DFT results

With r²SCAN+D4, we obtain for ordered GaSe0.75S0.25 (space group P6_3mc) a frequency of the lowest Γ-point optical mode of 12 1/cm, a top of the phonon spectrum at Γ with the LO–TO correction applied of 334 1/cm and a largest principal static dielectric constant of 10.1.
With r²SCAN+U, we obtain for betaI-Li2CoSiO4 a frequency of the lowest Γ-point optical mode of 88 1/cm.